When InSb$_{3}$P$_{6}$O$_{24}$ (space group Pc) is calculated with r²SCAN, the electrons per atom (filled shells, Sb 5p) is 1.1, the band centre from the valence band top (filled shells, Sb 5p) is -6.86 eV, the electrons per atom (filled shells, P 3p) is 1.1, the band centre from the valence band top (filled shells, P 3p) is -5.22 eV, the electrons per atom (filled shells, O 2p) is 5.0 and the band centre from the valence band top (filled shells, O 2p) is -2.84 eV.
We ran r²SCAN on Ga$_{3}$La$_{4}$ (space group R-3) and found that its electrons per atom (filled shells, Ga 4p) is 2.0 and its band centre from the Fermi level (filled shells, Ga 4p) is -1.28 eV.
We ran r²SCAN on UCa$_{3}$P$_{4}$ (space group P2/c) and found that its electrons per atom (filled shells, U 6d) is 3.1, its electrons per atom (filled shells, U 5f) is 2.7, its band centre from the valence band top (filled shells, U 5f) is -0.53 eV, its electrons per atom (filled shells, P 3p) is 4.2 and its band centre from the valence band top (filled shells, P 3p) is -1.13 eV.
When La6Cu2Sn7 (space group C2/m) is calculated with r²SCAN, the electrons per atom (filled shells, La 5d) is 2.2, the band centre from the Fermi level (filled shells, La 5d) is -1.94 eV, the electrons per atom (filled shells, La 4f) is 0.1, the band centre from the Fermi level (filled shells, La 4f) is -1.49 eV, the electrons per atom (filled shells, Cu 3d) is 9.7 and the band centre from the Fermi level (filled shells, Cu 3d) is -3.24 eV.
When OsRb$_{4}$O$_{4}$ (space group I4/m) is calculated with r²SCAN, the electrons per atom (filled shells, Rb 4p) is 5.9, the band centre from the valence band top (filled shells, Rb 4p) is -11.73 eV, the electrons per atom (filled shells, Os 5d) is 5.7, the band centre from the valence band top (filled shells, Os 5d) is -3.54 eV, the electrons per atom (filled shells, O 2p) is 5.1 and the band centre from the valence band top (filled shells, O 2p) is -3.32 eV.
When AlGa$_{2}$PdSc$_{3}$Ge$_{2}$ (space group Amm2) is calculated with r²SCAN, the electrons per atom (filled shells, Ga 4p) is 2.4, the band centre from the Fermi level (filled shells, Ga 4p) is -3.97 eV, the electrons per atom (filled shells, Al 3p) is 2.3, the band centre from the Fermi level (filled shells, Al 3p) is -4.22 eV, the electrons per atom (filled shells, Ge 4s) is 1.3 and the band centre from the Fermi level (filled shells, Ge 4s) is -9.52 eV.
When Bi$_{2}$AuCa$_{4}$ (space group R-3m) is calculated with r2SCAN+rVV10, the electrons per atom (filled shells, Au 5d) is 9.9, the band centre from the Fermi level (filled shells, Au 5d) is -5.09 eV, the electrons per atom (filled shells, Bi 6s) is 1.8, the band centre from the Fermi level (filled shells, Bi 6s) is -11.52 eV, the electrons per atom (filled shells, Bi 6p) is 4.8 and the band centre from the Fermi level (filled shells, Bi 6p) is -2.85 eV.
We ran r2SCAN+rVV10 on C$_{7}$H$_{7}$N$_{5}$ (space group P2$_{1}$/c) and found that its electrons per atom (filled shells, C 2p) is 2.5, its band centre from the valence band top (filled shells, C 2p) is -5.43 eV, its electrons per atom (filled shells, H 1s) is 0.6, its band centre from the valence band top (filled shells, H 1s) is -6.93 eV, its electrons per atom (filled shells, N 2p) is 3.7 and its band centre from the valence band top (filled shells, N 2p) is -4.75 eV.
We ran r²SCAN on La3Ni3In8 (space group C2/m) and found that its electrons per atom (filled shells, La 5d) is 2.3, its band centre from the Fermi level (filled shells, La 5d) is -2.36 eV, its electrons per atom (filled shells, La 4f) is 0.2, its band centre from the Fermi level (filled shells, La 4f) is -1.40 eV, its electrons per atom (filled shells, Ni 3d) is 8.9 and its band centre from the Fermi level (filled shells, Ni 3d) is -1.56 eV.
We ran r²SCAN on Hf$_{3}$CeO$_{8}$ (space group P-1) and found that its electrons per atom (filled shells, Ce 5d) is 1.4, its band centre from the valence band top (filled shells, Ce 5d) is -3.02 eV, its electrons per atom (filled shells, Ce 4f) is 0.9, its band centre from the valence band top (filled shells, Ce 4f) is -1.32 eV, its electrons per atom (filled shells, Hf 5d) is 1.6 and its band centre from the valence band top (filled shells, Hf 5d) is -3.13 eV.
When Ru2CrGe (space group Fm-3m) is calculated with r²SCAN, the electrons per atom (filled shells, Ru 4d) is 7.4, the band centre from the valence band top (filled shells, Ru 4d) is -3.25 eV, the electrons per atom (filled shells, Cr 3d) is 4.9, the band centre from the valence band top (filled shells, Cr 3d) is -2.64 eV, the electrons per atom (filled shells, Ge 4s) is 1.3 and the band centre from the valence band top (filled shells, Ge 4s) is -10.19 eV.
We ran r²SCAN on Ni7AlP2 (space group I4/mmm) and found that its electrons per atom (filled shells, Ni 3d) is 8.9, its band centre from the Fermi level (filled shells, Ni 3d) is -2.36 eV, its electrons per atom (filled shells, Al 3p) is 2.5, its band centre from the Fermi level (filled shells, Al 3p) is -4.15 eV, its electrons per atom (filled shells, P 3p) is 3.9 and its band centre from the Fermi level (filled shells, P 3p) is -5.86 eV.